Simulation summary

bcc copper by DFT-HSE06 → cell volume 24.08 Å³, number of atoms in the cell 2
RaO (P63/mmc) by DFT-r2SCAN → cell volume (Z = 2) 90.68 Å³, volume per atom 22.67 Å³
SiGeO$_{4}$ (P2$_{1}$) by MACE-MPA-0 (machine-learned potential) → cell volume 197.9 Å³, number of formula units Z 2
alpha-titanium by PET-OMat-S (machine-learned potential) → cell volume 34.65 Å³, number of atoms in the cell 2
GaAlN2 (P4/mmm) by PET-OMat-S (machine-learned potential) → cell volume 36.38 Å³, number of formula units Z 1
BSi2P (I-42d) by M06-SX → cell volume (16 atoms) 237.7 Å³
Mn$_{3}$Pt$_{7}$ (C2/m) by DFT-r2SCAN → cell volume 300.5 Å³, number of atoms in the cell 20
TiCrN$_{2}$ (P4/mmm) by PET-OMat-S (machine-learned potential) → cell volume 36.96 Å³, number of atoms in the cell 4
C$_{52}$H$_{46}$Se$_{4}$ (P$\bar{1}$) by r2SCAN+D3(BJ) → cell volume (102 atoms) 1135 Å³
Zn$_{3}$BeTe$_{4}$ (P$\bar{4}$3m) by r2SCAN+rVV10 → cell volume 213.0 Å³, number of atoms in the cell 8
Mg$_{2}$Zr$_{6}$Co$_{3}$Ru$_{5}$ (Pm) by MACE-MPA-0 (machine-learned potential) → cell volume (16 atoms) 263.0 Å³
Hf$_{5}$Sn$_{3}$B (P6$_{3}$/mcm) by DFT-r2SCAN → cell volume 354.6 Å³, number of atoms in the cell 18